crystal & space group & method & result \\
\hline
Co₂Cu₅Ni₆Pt & Cm, monoclinic & PET-OMat-S (machine-learned potential) & volume of the conventional unit cell 324.2 Å³; number of atoms in the cell 28; volume per atom 11.58 Å³ \\
MoN₃Ti₂ & P-3m1, trigonal & SevenNet-0 (machine-learned potential) & volume of the conventional unit cell 58.68 Å³; number of atoms in the cell 6; volume per atom 9.780 Å³ \\
Cu₂O₅Zn₃ & R3m, rhombohedral & GGA-PBE & conventional cell volume (hexagonal axes) 362.9 Å³; number of formula units Z 3; volume per atom 12.10 Å³ \\
Ruddlesden-Popper Fe₂O₇Sr₃ & - & r²SCAN+U & conventional cell volume (Z = 2) 298.6 Å³; volume per atom 12.44 Å³ \\